{"compound": "tetragonal Fe₂Co₄Zn₂C", "space_group": "I4/mmm, tetragonal", "method": "r2SCAN", "wavelength of the dip in reflectivity [nm]": 420, "reflectivity at the dip [%]": 44}
{"compound": "tetragonal ZrSiAs", "space_group": "P4/nmm, tetragonal", "method": "r2SCAN", "wavelength of the dip in reflectivity [nm]": 620, "reflectivity at the dip [%]": 40}
{"compound": "hexagonal BaSrHg₄", "space_group": "P6/mmm, hexagonal", "method": "r2SCAN", "wavelength of the dip in reflectivity [nm]": 430, "reflectivity at the dip [%]": 36}
{"compound": "tetragonal HoCuSb₂", "space_group": "P4/nmm, tetragonal", "method": "r2SCAN", "wavelength of the dip in reflectivity [nm]": 470, "reflectivity at the dip [%]": 47}
{"compound": "cubic Sc₄Ru₇Si₆", "space_group": "Im-3m, cubic", "method": "r2SCAN", "wavelength of the dip in reflectivity [nm]": 390, "reflectivity at the dip [%]": 48}
{"compound": "TaPtSi", "space_group": "P-62m", "method": "r2SCAN", "wavelength of the dip in reflectivity [nm]": 550, "reflectivity at the dip [%]": 45}
{"compound": "monoclinic Th₆C₃N₂H", "space_group": "C2/m, monoclinic", "method": "r2SCAN", "wavelength of the dip in reflectivity [nm]": 400, "reflectivity at the dip [%]": 29}
{"compound": "CoN2Se2", "space_group": "C2/m", "method": "r²SCAN+rVV10", "wavelength of the dip in reflectivity [nm]": 610, "reflectivity at the dip [%]": 34}